r²SCAN run on Ni2TiMgSb2 [I-42d] finished: electric field gradient V_zz at Mg = 0.06 ×10²¹ V/m², asymmetry parameter of the electric field gradient at Mg = 0.00, Mg quadrupolar coupling constant C_Q (absolute value) = 0.291 MHz, highest nuclear quadrupole resonance frequency of magnesium = 0.087 MHz, electric field gradient V_zz at Ti = -0.30 ×10²¹ V/m², asymmetry parameter of the electric field gradient at Ti = 0.00
r²SCAN run on V2AmGdO8 [I-4m2] finished: electric field gradient V_zz at Gd = 4.38 ×10²¹ V/m², asymmetry parameter of the electric field gradient at Gd = 0.03, Gd quadrupolar coupling constant C_Q (absolute value) = 135 MHz, highest nuclear quadrupole resonance frequency of gadolinium = 67.3 MHz